Crystal, Space group, Method, Remark, Energy of formation [eV/atom]
LaTiO3, R-3c, r2SCAN+U, -, -3.56
Zr4Ni4Si3Ge, Pm, TM, doubtful: it includes the strain energy of another functional's geometry, -0.98
Ba₃CaP₂Cl₂, Cm, r2SCAN+rVV10, -, -1.96
Sr₂Pt₄AuSi₃, P-4m2, r2SCAN, -, -0.85